DFT results

monoclinic Cl1 O8 Pb2 Se2 V1 (P21) was studied in Meep, on r2SCAN+rVV10 with the gap of HSE06, where its wire-grid extinction ratio (ER) at λ = 248 nm equals 10.2 dB and its wire-grid polarizer transmittance at 248 nm equals 69 %.